| Formula | Space group | Functional | Rms displacement along one axis at 0 K (Zn) [Å] | Rms displacement along one axis at 0 K (Ge) [Å] | Rms displacement along one axis at 0 K (N) [Å] |
|---|---|---|---|---|---|
| ZnGeN2 | I-42d | r²SCAN | 0.040 | 0.033 | 0.049 |